compound  symmetry  theory  ΔE_hull [meV per atom]  cohesive energy of the solid [eV/atom]  Fermi-level density of states [per eV per atom]  γ_band [mJ/(mol K²)]  mass density [g/cm^3]
VNi2Rh6  C2/m, No. 12  DFT-r2SCAN  50  5.32  1.13  24.03  11.17
CaMg6Zn6  Immm  DFT-r2SCAN  10  1.78  0.30  9.2  3.97